Simulation summary

DFT (r2SCAN) gives the GeSbZr (100) surface (P4/nmm) (outermost layer half a layer of GeSbZr, subsurface GeSbZr) a work function of 4.31 eV. DFT (r2SCAN) predicts that the Sc<sub>3</sub>SeTe<sub>2</sub> (01-18) surface (R-3m) has a work function of 3.24 eV.